DFT results

* C5Si11 (Pm): GFN1-xTB (tight binding) unit cell volume 245.7 Å³, number of formula units Z 1
* Li3In (Fm-3m): r²SCAN unit cell volume (16 atoms) 294.1 Å³, volume per atom 18.38 Å³
* rocksalt magnesium sulfide (Fm-3m): SCAN unit cell volume (Z = 4) 139.5 Å³, volume per atom 17.44 Å³
* Al3SbTe2 (I4/mmm): GGA-PBEsol unit cell volume (12 atoms) 284.6 Å³, volume per atom 23.72 Å³
* Ca4Mg3 (I4/mmm): GGA-PBEsol unit cell volume 449.9 Å³, number of formula units Z 2
* Ni2HgSn (P-3m1): GGA-PBEsol unit cell volume (12 atoms) 201.8 Å³
* BiMg2O2(AsO4) (Cmcm): r²SCAN+rVV10 unit cell volume (40 atoms) 516.4 Å³
* Sr3SnOS4 (I-43m): r²SCAN unit cell volume (Z = 8) 1821 Å³, volume per atom 25.29 Å³
* ZrTi2Ir (Ama2): r²SCAN unit cell volume 272.2 Å³, number of formula units Z 4, volume per atom 17.01 Å³
* Hf2Fe2In (P4/mbm): r²SCAN unit cell volume (10 atoms) 175.4 Å³
* BaAu2SiSe4 (I222): PET-MAD-S 1.6 (machine-learned potential) unit cell volume 438.8 Å³, number of atoms in the cell 16
* Cr3Si-type Ti3Pt: GGA-PBEsol unit cell volume 123.3 Å³, number of formula units Z 2
* AgCd (Pm-3m): MS2 unit cell volume (2 atoms) 36.23 Å³
* Cu3AsSe2S2 (C2): r²SCANh unit cell volume 313.8 Å³, number of formula units Z 2
* GdNiGa4 (Cmcm): r²SCAN unit cell volume 407.3 Å³, number of formula units Z 4
* pyrite-type nickel diarsenide: PET-OMAD-S (machine-learned potential) unit cell volume (12 atoms) 187.1 Å³
* ZrGeTe4 (Cmc21): GGA-PBEsol unit cell volume 687.6 Å³, number of formula units Z 4
* Ni4N (Pm-3m): GGA-PBEsol unit cell volume (Z = 1) 49.65 Å³, volume per atom 9.930 Å³
* Mg2SnGeSe6 (R3): r²SCAN unit cell volume (hexagonal axes) 707.1 Å³, number of formula units Z 3
* Ca2InN (Cmcm): PET-OMat-S (machine-learned potential) unit cell volume 359.8 Å³, number of formula units Z 4
* Tl3AsS4 (Pnma): r²SCAN+rVV10 unit cell volume 870.4 Å³, number of atoms in the cell 32
* MgNi2Sn (Fm-3m): GGA-PBEsol unit cell volume 226.1 Å³, number of formula units Z 4, volume per atom 14.13 Å³
* TiWO5 (Pmm2): GGA-PBE unit cell volume 171.0 Å³, number of formula units Z 2
* Cd3Hg2SSe4 (R3m): HSE unit cell volume (hexagonal axes) 853.7 Å³, number of atoms in the cell 30, volume per atom 28.46 Å³
* Y6Co2Ag (Immm): r²SCAN unit cell volume (Z = 4) 901.1 Å³
* La3CeCu2O8 (Amm2): SevenNet-0 (machine-learned potential) unit cell volume 397.0 Å³, number of formula units Z 2
* CdBi2O6 (P-31m): PET-OMat-S (machine-learned potential) unit cell volume 134.5 Å³, number of atoms in the cell 9
* CdInAsS (R3m): r²SCAN+rVV10 unit cell volume (hexagonal axes, 12 atoms) 319.9 Å³
* Ba2ZnN (Pnma): r²SCAN+rVV10 unit cell volume (Z = 4) 462.1 Å³
* Pd2Au (Immm): r²SCAN unit cell volume (Z = 2) 94.56 Å³
* Pd2Pb3 (P63/mmc): rVV10 unit cell volume 251.7 Å³, number of atoms in the cell 10, volume per atom 25.17 Å³
* SrCaCoAl (Cm): HSE unit cell volume (Z = 2) 234.9 Å³